Crystal & Symmetry & Theory & Remark & Result \\
\hline
CuTaTe3 & Pnma, No. 62 & r2SCAN+D4 & - & cell volume (Z = 4) 528.8 Å³; volume per atom 26.44 Å³ \\
In$_{2}$GaP$_{2}$As & I$\bar{4}$m2 & GFN1-xTB (tight binding) & - & cell volume (Z = 2) 302.2 Å³ \\
GdTiAsO$_{6}$ & P312 & r2SCAN+U & - & cell volume (9 atoms) 107.0 Å³ \\
Ti-W-Ru compound Ti$_{2}$WRu & Fm$\bar{3}$m & r2SCAN & - & cell volume (Z = 4) 241.1 Å³ \\
tin germanide (Sn$_{2}$Ge) & Cmcm & r2SCAN & - & cell volume (72 atoms) 2223 Å³ \\
lithium vanadium oxide (LiV$_{4}$O$_{5}$) & Pm & r2SCAN+U & - & cell volume 191.2 Å³; number of formula units Z 2 \\
Y$_{2}$VFeO$_{2}$Se$_{4}$ & C2/m & r2SCAN & doubtful: the cell isn't fully relaxed & cell volume 343.4 Å³; number of formula units Z 2 \\
lutetium tin oxide (LuSnO) & P4/nmm & MACE-MPA-0 (machine-learned potential) & - & cell volume (6 atoms) 115.1 Å³; volume per atom 19.19 Å³ \\
cobalt vanadium bromide (CoVBr$_{6}$) & C2/m & r2SCAN+U+rVV10 & - & cell volume 441.8 Å³; number of atoms in the cell 16 \\
Ni-W compound NiW$_{3}$ & Fm$\bar{3}$m & MACE-MPA-0 (machine-learned potential) & - & cell volume 237.6 Å³; number of formula units Z 4 \\
rubidium silver hydride (RbAgH$_{3}$) & I4/mmm & PBEsol & - & cell volume 291.6 Å³; number of formula units Z 4 \\
Zr5Sb3Se & P63/mcm & r2SCAN & - & cell volume (18 atoms) 387.7 Å³ \\